Simulation summary

formula	space group	system	theory	result
SnAlV4	Cmmm, no. 65	-	r²SCAN	average QTAIM charge of V 0.21 e; average QTAIM charge of Al 0.04 e; average QTAIM charge of Sn -0.90 e
CuN2H6Br	C2/c, no. 15	(010) face, terminated by 2 H, with H2Br beneath, from the bulk band edges	HSE	valence band maximum below the vacuum level 4.66 eV
PbSb2B6N6Te	P3, no. 143	-	rev-vdW-DF2	computed bandgap 0.12 eV
Ga4ZnLa	P6/mmm, no. 191	-	r²SCAN	interband part of Im ε(ω) at a photon energy of 0.5 eV 84; interband part of Im ε(ω) at a photon energy of 0.75 eV 95; interband part of Im ε(ω) at a photon energy of 1 eV 76; interband part of Im ε(ω) at a photon energy of 1.25 eV 59; interband part of Im ε(ω) at a photon energy of 1.5 eV 34; interband part of Im ε(ω) at a photon energy of 2 eV 25